Simulation summary

MgVP2O7 in P-1, #2 was studied in r²SCAN+U, where its effective mass of electrons equals 0.64 m_e.

Within r2SCAN, InGa2BP4 in R3m, #160 (under biaxial strain of +0.5% in the (0001) plane) is found to have a mean atomic volume of 19.6 Å³ per atom.